1. MnCe3C3 in Cmcm: DFT (r2SCAN) absorption length at 30.4 nm (TDDFT) 25.1 nm, absorption length at 58.4 nm (TDDFT) 9.8 nm, TD-DFT reflectivity R at λ = 30.4 nm 1.75 %, TD-DFT reflectivity R at λ = 58.4 nm 5.9 %
2. Bi2 S2 Se1 in Immm, No. 71: r²SCAN+rVV10 rigidity modulus 15.1 GPa, elastic modulus 40.3 GPa, Poisson's ratio 0.34, mass density 6.33 g cm⁻³, B 36.0 GPa, universal elastic anisotropy index 11
3. NdMnGe (neodymium manganese germanide) in P4/nmm, No. 129: DFT (r2SCAN) plasma energy ħω_p 0.25 eV, Fermi velocity v$_F$ (rms) 1.36 ×10⁵ m/s, smallest principal plasma frequency 0.24 eV, ħω_p (max) 0.26 eV
4. EuAuIn2 in Cmcm, (021) surface, ending in Eu over In: DFT (r2SCAN) isotropic surface stress f (tensile positive) 1.3 N/m